DFT results

DFT-r2SCAN gives BiB3S6 (space group P1) a stiffness coefficient c24 of -8.5 GPa, a stiffness coefficient c25 of 2.5 GPa, a stiffness coefficient c26 of 3.3 GPa, a stiffness coefficient c34 of 4.8 GPa, a stiffness coefficient c35 of 0.7 GPa and a stiffness coefficient c36 of 2.7 GPa.
DFT (LDA) gives Ni₃AgInBi (space group P6̄m2, hexagonal) a near-Fermi-level density of states (DOS, window half-width ≈ 0.2 eV) of 0.514 states/eV per atom.
DFT-r2SCAN predicts that the (110) surface of sigma-Ta2Al (space group P42/mnm) (ending in TaAl (out of TaAl2) over Ta2Al2) has a work function Φ of 4.32 eV.
BEEF-vdW gives Nb3SnO6 (space group P6322) (remark: doubtful: the average over energy may be far from the value at the Fermi level itself, and can even change the other way) a near-Fermi-level density of states (DOS, window half-width ≈ 0.4 eV) of 0.454 states/eV per atom.
DFT-r2SCAN predicts that Au₈Zn₂Si (space group Immm, orthorhombic) has a principal EFG component Vzz at the Zn site of -4.19 ×10²¹ V/m², an asymmetry parameter η of the Zn EFG tensor of 0.19, an unsigned quadrupole coupling constant (QCC) of Zn of 12.3 MHz, a highest Zn NQR frequency of 3.68 MHz and a principal EFG component Vzz at the Si site of 3.61 ×10²¹ V/m².
DFT-r2SCAN gives KBePO₄ (space group Pna2₁, orthorhombic) (remark: without LO-TO splitting) a highest Γ-point phonon frequency of 1213 1/cm.
r²SCAN+U gives Fe₂ZrO₅ (space group Cmcm, orthorhombic) a magnetic moment per atom of 0.00 Bohr magnetons per atom.
revPBE0 gives Ba substituting for Cs (site 2 of 2) in CsFeF4 (space group P4/nmm) (1 in 4) (remark: not the ground state) a total spin moment per cell of 19 Bohr magnetons and a maximum spin magnetic moment on a single atom of 4.242 Bohr magnetons.
r²SCAN+rVV10 shifted to the HSE06 gap gives C₄H₁₆N₁₀O₆Se (space group P1̄, triclinic) a refractive index at 589 nm for light polarized at 4° to b of 1.52, a refractive index for 589 nm light polarised at an angle of 33° to the a-axis of 1.72 and a refractive index at 589 nm at 45° to the c axis of 1.76.
DFT-r2SCAN gives Co₃CuAl₄ (space group P4/mmm, tetragonal) a largest local spin moment inside an integration sphere of 0.68 Bohr magnetons.
DFT-r2SCAN gives Au₇In₂Bi (space group Cmmm, orthorhombic) an ε1 at 633 nm of -15 and an imaginary part of the relative permittivity at 633 nm of 19.
DFT-r2SCAN gives Pd₉CuSb₂ (space group P4/mmm, tetragonal) a V/N of 15.5 Å^3/atom.
DFT-r2SCAN predicts that Cu3Au6Ga2 (space group P-1) has a V/N of 15.7 Å^3/atom.
DFT-r2SCAN gives NbRh₈ (space group I4/mmm, tetragonal) a rigidity modulus of 150 GPa, a tensile modulus of 380 GPa, a Poisson ratio of 0.27, a crystal density of 12 g/cm³, a B of 272 GPa and a universal anisotropic index of 0.39.
DFT-r2SCAN predicts that TiWPt2Si2 (space group P21/m) has a reflectance at 589 nm of 50.05 %, an index of refraction at 589 nm of 3.621, an optical extinction coefficient at a wavelength of 589 nm of 2.764, an index of refraction at 193 nm of 2.077 and an optical extinction coefficient at a wavelength of 193 nm of 2.276.
PBE+D3 gives inverse Heusler Fe₂CoGa a magnetic moment per atom of 1.26 Bohr magnetons per atom. When Fe2CoGa (L2_1, Fm-3m) is measured, the saturation moment per atom is 1.27 μB.